Simulation summary

cubic ErZr3Ru4 in Im-3m
functional: DFT (r2SCAN)
remark: 4f moments left out
total magnetic moment: 0.00 μB per formula unit

Sc4BN5 in C2
functional: DFT (r2SCAN)
total magnetic moment per formula unit: 0.00 μB

tetragonal Nb3Pd7Te2 in P-4m2
functional: DFT (r2SCAN)
total magnetization per formula unit: 0.00 μ_B

monoclinic Hf(TeO3)2 in P2_1/c
functional: r²SCAN+rVV10
total magnetic moment: 0.00 μB per formula unit

UMg3Ni8 in R3m
functional: DFT (r2SCAN)
remark: the magnetic order is undecided
magnetic moment: 0.43 μB per formula unit

CaCo3O(PO4)3 in P21/m
functional: r²SCAN+U
total magnetic moment: 0.00 μB per formula unit

Li4Pt3Si in R32
functional: DFT (r2SCAN)
magnetic moment: 0.00 μB/formula unit

3R-MoSeS in R3m
functional: r²SCAN+D4
total spin moment: 0.00 μB per formula unit

monoclinic CaMn8O16 in Pc
functional: r²SCAN+U
remark: the magnetic order is undecided
total magnetization per formula unit: 0.00 μ_B

MgCd2Mn3Te6 in P4/mmm
functional: DFT (PBEsol)
remark: another spin order may be lower
net moment per formula unit: 13.98 μB

CeVO4 in I41/amd
functional: hybrid DFT (HSE06)
remark: in its own antiferromagnetic order
net moment: 0.00 μB/formula unit

cubic Cs2NaGaI6 in Fm-3m
functional: r²SCAN+rVV10
magnetic moment per formula unit: 0.00 μB

rhombohedral Li2TlCeBr6 in R3
functional: r²SCAN+U
total magnetic moment: 1.0 μB per formula unit

cubic triiron aluminide in Fm-3m
functional: B3LYP
total magnetic moment: 8.13 μB per formula unit

tetragonal Fe8Al in I4/mmm
functional: DFT (r2SCAN)
magnetic moment: 20.55 μB/formula unit

dolomite-type CaSn(BO3)2
functional: DFT (r2SCAN)
magnetic moment per formula unit: 0.00 μB

cubic perovskite potassium tantalate
functional: DFT (r2SCAN)
magnetic moment per formula unit: 0.00 μB

monoclinic Co4Ag4CuRu3 in Cm
functional: hybrid DFT (HSE06)
remark: another spin order may be lower
total magnetic moment: 13.7 μB/formula unit

CoMnCr2Te6 in P-31m
functional: DFT (r2SCAN)
total magnetization per formula unit: 10.28 μ_B

rhombohedral KAmNb6Cl18 in R3
functional: r²SCAN+rVV10
total magnetic moment: 6.67 μB per formula unit

tetragonal Ca2ZrF8 in P-42_1c
functional: DFT (r2SCAN)
magnetic moment per formula unit: 0.00 μB

hexagonal Fe3SnS2 in P6_3/mmc
functional: rVV10
remark: another spin order may be lower
net moment per formula unit: 7.21 μB

rhombohedral Mg2NBr in R-3m
functional: DFT (r2SCAN)
total spin moment: 0.00 μB/formula unit

C36 TiCo2 in P63/mmc
functional: DFT (PBEsol)
net magnetic moment: 0.52 μB per formula unit

Fe2Pt3PdNi2 in Pmm2
functional: DFT (PBE)
remark: another spin order may be lower
net moment per formula unit: 9.28 μB

orthorhombic LuCoBeSi in Cmc2_1
functional: DFT (r2SCAN)
total magnetic moment: 0.00 μB per formula unit

monoclinic Fe6Co4NiPd in C2/m
functional: DFT (PBEsol)
remark: another spin order may be lower
net moment per formula unit: 23.77 μB

orthorhombic Cu2HgSiSeS3 in Pmn2_1
functional: hybrid DFT (HSE06)
magnetic moment: 0.00 μB per formula unit

RhPdPt2H in R3m
functional: DFT (r2SCAN)
remark: the magnetic order is undecided
magnetic moment per formula unit: 1.74 μB

monoclinic Ag3V2SbO6 in C2/m
functional: DFT (r2SCAN)
total spin moment: 0.00 μB/formula unit

rhombohedral BaMoO3 in R-3m
functional: DFT (r2SCAN)
magnetic moment per formula unit: 0.00 μB

Cs7Pb2Bi3Sb6 in R3m
functional: r²SCAN+rVV10
net magnetic moment: 0.00 μB per formula unit